{"formula": "TmBa₂SbO₆", "sg": "Fm3̄m", "xc": "r2SCAN", "number of electrons in occupied 5p states per Sb atom": 1.1, "normalized first moment of the occupied Sb 5p projected density of states about the VBM [eV]": -4.08, "number of electrons in occupied 2p states per O atom": 5.1, "normalized first moment of the occupied O 2p projected density of states about the VBM [eV]": -1.69}
{"formula": "PaCa₂Rb₃Se₆", "sg": "C2/m", "xc": "r2SCAN+rVV10", "number of electrons in occupied 4p states per Rb atom": 6.0, "normalized first moment of the occupied Rb 4p projected density of states about the VBM [eV]": -10.09, "number of electrons in occupied 6d states per Pa atom": 2.8, "number of electrons in occupied 5f states per Pa atom": 1.7, "normalized first moment of the occupied Pa 5f projected density of states about the VBM [eV]": -0.55, "number of electrons in occupied 4p states per Se atom": 5.0}
{"formula": "Sc6CuAg5", "sg": "Immm", "xc": "r2SCAN", "number of electrons in occupied 3d states per Sc atom": 1.9, "mean energy of the filled scandium 3d states measured from the Fermi level [eV]": -1.76, "number of electrons in occupied 3d states per Cu atom": 9.7, "mean energy of the filled copper 3d states measured from the Fermi level [eV]": -3.19, "number of electrons in occupied 4d states per Ag atom": 9.7, "mean energy of the filled silver 4d states measured from the Fermi level [eV]": -5.40}
{"formula": "TlPuAs₂O₈", "sg": "C2/m", "xc": "r2SCAN+U", "number of electrons in occupied 2p states per O atom": 4.8, "normalized first moment of the occupied O 2p projected density of states about the VBM [eV]": -2.52}
{"formula": "CuBi₄Te₇", "sg": "P3̄m1", "xc": "r2SCAN+rVV10", "number of electrons in occupied 6s states per Bi atom": 1.9, "mean energy of the filled bismuth 6s states measured from the Fermi level [eV]": -10.92, "number of electrons in occupied 6p states per Bi atom": 2.6, "number of electrons in occupied 3d states per Cu atom": 9.8, "mean energy of the filled copper 3d states measured from the Fermi level [eV]": -2.22, "number of electrons in occupied 5s states per Te atom": 1.9}
{"formula": "Ba2Au3Sn5", "sg": "C2/c", "xc": "r2SCAN", "number of electrons in occupied 5p states per Sn atom": 3.0, "mean energy of the filled tin 5p states measured from the Fermi level [eV]": -2.98}
{"formula": "LaZn2GaGe", "sg": "Imm2", "xc": "r2SCAN", "number of electrons in occupied 4s states per Ga atom": 1.3, "mean energy of the filled gallium 4s states measured from the Fermi level [eV]": -6.83, "number of electrons in occupied 4p states per Ga atom": 2.5, "mean energy of the filled gallium 4p states measured from the Fermi level [eV]": -3.66, "number of electrons in occupied 4s states per Ge atom": 1.4, "mean energy of the filled germanium 4s states measured from the Fermi level [eV]": -9.09}
{"formula": "Nb₂CaTl₂O₇", "sg": "C2/m", "xc": "r2SCAN+rVV10", "number of electrons in occupied 6s states per Tl atom": 1.8, "normalized first moment of the occupied Tl 6s projected density of states about the VBM [eV]": -3.39, "number of electrons in occupied 6p states per Tl atom": 0.6, "normalized first moment of the occupied Tl 6p projected density of states about the VBM [eV]": -3.52, "number of electrons in occupied 4d states per Nb atom": 2.5, "normalized first moment of the occupied Nb 4d projected density of states about the VBM [eV]": -4.42}
{"formula": "Mo₄V₈Ga₃S₂₄", "sg": "P1", "xc": "r2SCAN", "number of electrons in occupied 4s states per Ga atom": 1.0, "normalized first moment of the occupied Ga 4s projected density of states about the VBM [eV]": -8.38, "number of electrons in occupied 4p states per Ga atom": 1.7, "number of electrons in occupied 3d states per V atom": 3.8, "normalized first moment of the occupied V 3d projected density of states about the VBM [eV]": -2.21, "number of electrons in occupied 4d states per Mo atom": 5.1}
{"formula": "Mn₄NbHf", "sg": "P3̄m1", "xc": "r2SCAN", "number of electrons in occupied 5d states per Hf atom": 3.2, "mean energy of the filled hafnium 5d states measured from the Fermi level [eV]": -2.00, "number of electrons in occupied 4d states per Nb atom": 4.4, "mean energy of the filled niobium 4d states measured from the Fermi level [eV]": -1.89, "number of electrons in occupied 3d states per Mn atom": 5.7, "mean energy of the filled manganese 3d states measured from the Fermi level [eV]": -2.80}
{"formula": "RbZn₄B₃O₉", "sg": "P2/c", "xc": "r2SCAN", "number of electrons in occupied 2p states per O atom": 5.2, "normalized first moment of the occupied O 2p projected density of states about the VBM [eV]": -3.30}
{"formula": "Sr2MnScO6", "sg": "Fm-3m", "xc": "r2SCAN+U", "number of electrons in occupied 3d states per Mn atom": 4.8, "mean energy of the filled manganese 3d states measured from the Fermi level [eV]": -3.54, "number of electrons in occupied 3d states per Sc atom": 1.3, "mean energy of the filled scandium 3d states measured from the Fermi level [eV]": -2.66, "number of electrons in occupied 2p states per O atom": 5.0, "mean energy of the filled oxygen 2p states measured from the Fermi level [eV]": -2.03}
{"formula": "C13H18O2S5", "sg": "C2/c", "xc": "r2SCAN+rVV10", "number of electrons in occupied 2p states per C atom": 2.8, "normalized first moment of the occupied C 2p projected density of states about the VBM [eV]": -5.22, "number of electrons in occupied 1s states per H atom": 0.6, "normalized first moment of the occupied H 1s projected density of states about the VBM [eV]": -5.01, "number of electrons in occupied 2p states per O atom": 4.5, "normalized first moment of the occupied O 2p projected density of states about the VBM [eV]": -4.76}
{"formula": "SnZnHfMg", "sg": "Pmmm", "xc": "r2SCAN", "number of electrons in occupied 5p states per Sn atom": 3.5, "mean energy of the filled tin 5p states measured from the Fermi level [eV]": -3.69}
{"formula": "KTmMnTe3", "sg": "Cmcm", "xc": "r2SCAN+rVV10", "number of electrons in occupied 3p states per K atom": 6.0, "normalized first moment of the occupied K 3p projected density of states about the VBM [eV]": -13.86, "number of electrons in occupied 5d states per Tm atom": 1.9, "number of electrons in occupied 3d states per Mn atom": 5.4, "normalized first moment of the occupied Mn 3d projected density of states about the VBM [eV]": -2.87, "number of electrons in occupied 5s states per Te atom": 1.8}
{"formula": "Pb₂Cs₂Si₂O₇", "sg": "P3̄m1", "xc": "r2SCAN", "number of electrons in occupied 5p states per Cs atom": 5.9, "normalized first moment of the occupied Cs 5p projected density of states about the VBM [eV]": -6.32, "number of electrons in occupied 6s states per Pb atom": 1.6, "normalized first moment of the occupied Pb 6s projected density of states about the VBM [eV]": -5.24, "number of electrons in occupied 6p states per Pb atom": 1.2, "normalized first moment of the occupied Pb 6p projected density of states about the VBM [eV]": -2.36}